When Co₃Ni₂Cu (C2/m, monoclinic) is calculated with EAM (force field), the lowest Γ-point phonon frequency excluding acoustic modes (imaginary reported as negative) is 131.9 cm^-1.